Calculated properties

Calculations on Ruddlesden–Popper Ba$_3$Sn$_2$O$_7$ with r²SCAN+rVV10 yield a cell volume V of 367.0 Å³, a number of formula units Z of 2 and a volume per atom of 15.29 Å³.
With PBEsol, we obtain for CrCoCu intermetallic (Imm2, orthorhombic) a cell volume V (Z = 2) of 64.71 Å³.
With GFN1-xTB (tight binding), we obtain for Mo2 S5 Te1 W1 (P3m1, trigonal) (remark: doubtful: it relaxed to a cell whose proportions differ from the given one's by over 8%) a cell volume V (9 atoms) of 156.4 Å³ and a volume per atom of 17.37 Å³.
Calculations on Ge1 Mg2 N4 Si1 (I-4, tetragonal) with PBEsol yield a cell volume V of 178.9 Å³ and a number of formula units Z of 2.
With PBEsol, we obtain for Cl1 Cs1 F6 (R-3, rhombohedral) a cell volume V (hexagonal axes, Z = 3) of 424.8 Å³ and a volume per atom of 17.70 Å³.
With BEEF-vdW, we obtain for V2AlC MAX phase (P63/mmc) a cell volume V of 96.02 Å³ and a number of formula units Z of 2.
Calculations on Ge3SiO8 (P2/m) with MACE-MPA-0+D3(BJ) (machine-learned potential) yield a cell volume V (12 atoms) of 109.7 Å³.
With r²SCAN+U, we obtain for Cr3 Lu9 O28 Sb4 (P2, monoclinic) a cell volume V (44 atoms) of 526.7 Å³.
Calculations on Ba1 Fe2 Se1 Te2 (Amm2, orthorhombic) with r²SCAN yield a cell volume V (Z = 4) of 709.0 Å³.
Calculations on Mg$_2$Rh intermetallic (C2/c, monoclinic) with HSE06 yield a cell volume V (12 atoms) of 196.0 Å³ and a volume per atom of 16.33 Å³.
Calculations on zinc copper fluoride (ZnCuF$_4$) (I4/mcm, tetragonal) with PBE yield a cell volume V of 268.7 Å³, a number of formula units Z of 4 and a volume per atom of 11.20 Å³.
Calculations on Cd1 Cu2 Se3 Sn1 Te1 (Cm, monoclinic) with HSE06+D3 yield a cell volume V (Z = 2) of 398.2 Å³ and a volume per atom of 24.89 Å³.
Calculations on ordered Hf$_{0.25}$Ti$_{0.25}$Zr$_{0.5}$O$_2$ (P1, triclinic) with PBEsol (remark: doubtful: this method may have relaxed the cell to another structure than the given one) yield a cell volume V of 133.5 Å³, a number of atoms in the cell of 12 and a volume per atom of 11.13 Å³.
With PBEsol+U, we obtain for indium chromium oxide (In$_6$CrO$_{12}$) (R-3, rhombohedral) a cell volume V (hexagonal axes, 57 atoms) of 681.4 Å³ and a volume per atom of 11.95 Å³.
Calculations on Fe3Au (Pm-3m) with AM05 yield a cell volume V of 51.06 Å³ and a number of formula units Z of 1.
Calculations on Ba4 Fe2 O16 Si3 Zn3 (P1, triclinic) with HSE06 yield a cell volume V of 839.4 Å³ and a number of atoms in the cell of 56.
Calculations on Zr$_2$Ga$_3$ intermetallic (Fdd2, orthorhombic) with r²SCAN yield a cell volume V of 717.6 Å³, a number of formula units Z of 8 and a volume per atom of 17.94 Å³.
With HSE06, we obtain for CdIn2SnAs4 (I-42m) a cell volume V of 453.8 Å³ and a number of atoms in the cell of 16.
Calculations on As1 Be1 Cs2 P1 Rb2 (R3m, rhombohedral) with PBEsol yield a cell volume V (hexagonal axes) of 801.2 Å³ and a number of formula units Z of 3.
Calculations on half-Heusler YNiBi with PBEsol yield a cell volume V of 260.3 Å³, a number of atoms in the cell of 12 and a volume per atom of 21.69 Å³.
Calculations on aluminum silver copper chloride (Al$_2$AgCuCl$_8$) (P-4, tetragonal) with PBE yield a cell volume V (Z = 1) of 349.3 Å³.
Calculations on Bi2SiO5 (Cmc21) with r²SCAN yield a cell volume V (Z = 4) of 446.7 Å³.
With r²SCAN+D4, we obtain for F3 Sb1 (P4/mbm, tetragonal) a cell volume V of 344.5 Å³, a number of atoms in the cell of 16 and a volume per atom of 21.53 Å³.
Calculations on B1 Br1 Cd2 Cl1 K1 O3 (R3, rhombohedral) with HSE06 yield a cell volume V (hexagonal axes) of 695.4 Å³, a number of formula units Z of 3 and a volume per atom of 25.76 Å³.